Computed values

## ordered Si₀.₅Ge₀.₅ (space group #166)
DFT (LDA) results
cell volume (hexagonal axes, 12 atoms): 251.4 Å³

## barium zinc arsenide BaZnAs (space group #71)
DFT-r2SCAN results
cell volume: 332.8 Å³
number of atoms in the cell: 12

## W-Mo-Al compound WMoAl₁₀ (space group #149)
DFT-PBEsol results
cell volume: 181.5 Å³
number of formula units Z: 1

## ordered CdSe₀.₅S₀.₅ (space group #186)
DFT-PBE results
cell volume (8 atoms): 225.1 Å³
volume per atom: 28.14 Å³

## Y-Ni-Sn compound YNi₄Sn (space group #65)
DFT-PBEsol results
cell volume (12 atoms): 177.0 Å³
volume per atom: 14.75 Å³

## CdZn₃SeS₂Te (space group #8)
OFR2 results
cell volume: 374.4 Å³
number of formula units Z: 2

## Ti-Ag compound Ti₄Ag (space group #139)
EAM (force field) results
cell volume (10 atoms): 179.1 Å³

## sodium zinc fluoride Na₂ZnF₄ (space group #61)
DFT-r2SCAN results
cell volume (Z = 4): 349.4 Å³

## Li₅BiSi₂O₈ (space group #5)
DFT-r2SCAN results
cell volume: 365.8 Å³
number of atoms in the cell: 32

## MoSiC₂ (space group #156)
DFT-r2SCAN results
cell volume: 46.48 Å³
number of formula units Z: 1

## Ag4Zn2SiGeSe4Te4 (space group C2)
MACE-MPA-0 (machine-learned potential) results
cell volume: 903.6 Å³
number of formula units Z: 2

## C₆H₂₆As₂Mn₃N₈S₆ (space group #2)
r2SCAN+rVV10 results
cell volume: 539.1 Å³
number of atoms in the cell: 51

## manganese cobalt germanide MnCoGe (space group #46)
DFT-r2SCAN results
cell volume (Z = 12): 466.2 Å³

## HfTiBi (space group Pnma)
DFT-r2SCAN results
cell volume: 256.5 Å³
number of atoms in the cell: 12

## potassium lanthanum cesium iodide KLaCs₂I₆ (space group #146)
PET-OMAD-S+D3(BJ) (machine-learned potential) results
remark: doubtful: it relaxed to a cell whose proportions differ from the given one's by over 8%
cell volume (hexagonal axes): 1349 Å³
number of atoms in the cell: 30
volume per atom: 44.98 Å³

## KICl₂ (space group #123)
DFT-r2SCAN results
cell volume (Z = 1): 143.7 Å³

## Be₂Zn₂CdSSe₄ (space group #44)
PET-OMat-S (machine-learned potential) results
cell volume: 427.1 Å³
number of formula units Z: 2

## InB₂N₃ (space group #194)
rev-vdW-DF2 results
cell volume (12 atoms): 156.8 Å³
volume per atom: 13.07 Å³

## Mg-Cd-Y-Cu compound Mg₂CdY₃Cu₃ (space group #38)
PET-MAD-S 1.6 (machine-learned potential) results
cell volume: 379.2 Å³
number of atoms in the cell: 18

## As₂Te₃ (space group #12)
rev-vdW-DF2 results
remark: doubtful: it relaxed to a cell whose proportions differ from the given one's by over 8%
cell volume: 286.6 Å³
number of formula units Z: 2

## Ba-Sr-Mg-Ag compound BaSr₂MgAg₂ (space group #107)
HISS results
cell volume (Z = 4): 839.2 Å³

## BaMnSO (space group P21/m)
DFT-HSE06 results
cell volume: 163.1 Å³
number of formula units Z: 2
volume per atom: 20.39 Å³

## Ni-Al compound NiAl₂ (space group #12)
EAM (force field) results
cell volume (12 atoms): 155.4 Å³

## PbSnSeTe (space group #160)
MACE-MPA-0 (machine-learned potential) results
cell volume (hexagonal axes): 380.7 Å³
number of formula units Z: 3
volume per atom: 31.72 Å³

## TiCo2Zn (space group Fm-3m)
DFT-r2SCAN results
cell volume (Z = 4): 195.4 Å³

## SiTe2 (space group Ibam)
vdW-DF3-opt1 results
cell volume: 394.2 Å³
number of formula units Z: 4
volume per atom: 32.85 Å³

## MnSiN₂ (space group #8)
DFT-PBEsol results
cell volume: 75.64 Å³
number of formula units Z: 2
volume per atom: 9.456 Å³

## cadmium lead sulfide CdPbS₂ (space group #156)
r2SCAN+rVV10 results
cell volume (Z = 1): 117.5 Å³

## Cu7Ag (space group C2/m)
DFT-r2SCAN results
cell volume (Z = 2): 195.5 Å³

## copper iron antimonide Cu₃FeSb₂ (space group #99)
MACE-MPA-0 (machine-learned potential) results
cell volume (6 atoms): 96.26 Å³

## W-Mo compound W₅Mo₄ (space group #139)
DFT-PBEsol results
cell volume (18 atoms): 279.6 Å³

## PbF4 (space group C2/c)
CHGNet 0.3.0+D3(BJ) (machine-learned potential) results
cell volume: 260.5 Å³
number of formula units Z: 4
volume per atom: 13.03 Å³